Simulation summary

Mg2Zn2SnWO8 [C2/m] was studied in DFT (r2SCAN), where its unit-cell volume (28 atoms) equals 320.7 Å³.

Within PET-OMAD-S (machine-learned potential), Ta5V3 [P4/mmm, tetragonal] is found to have a unit-cell volume (8 atoms) of 127.3 Å³ and a volume per atom of 15.92 Å³.

elpasolite caesium silver indium chloride was studied in RPBE, where its unit-cell volume equals 1283 Å³ and its number of formula units Z equals 4.

MgVF5 [P2_1/c, monoclinic] was studied in r2SCAN+U, where its unit-cell volume equals 338.2 Å³ and its number of atoms in the cell equals 28.